MnGa (C2/m, monoclinic) by DFT-r2SCAN → resistivity times mean free path along worst axis 32.0 ×10⁻¹⁶ Ω m²
Pd3PtIn4 (R-3m, rhombohedral) by DFT-r2SCAN → resistivity times mean free path along worst axis 10.6 ×10⁻¹⁶ Ω m²
MgMn2B6 (Immm, orthorhombic) by DFT-r2SCAN → resistivity times mean free path along worst axis 25.5 ×10⁻¹⁶ Ω m²
La2YSe3 (P-3m1) by r2SCAN+rVV10 → resistivity times mean free path along worst axis 14.3 ×10⁻¹⁶ Ω m²
Sn2SbO6 (P4_2/mnm, tetragonal) by DFT-r2SCAN → resistivity times mean free path along worst axis 41.8 ×10⁻¹⁶ Ω m²
Ta2Nb2Pd (I4/mmm, tetragonal) by DFT-r2SCAN → resistivity times mean free path along worst axis 15.4 ×10⁻¹⁶ Ω m²
Ba2Ga3Bi2 (C2/m, monoclinic) by r2SCAN+rVV10 → resistivity times mean free path along worst axis 91.1 ×10⁻¹⁶ Ω m²
Au5In2 (C2/m, monoclinic) by DFT-r2SCAN → resistivity times mean free path along worst axis 15.2 ×10⁻¹⁶ Ω m²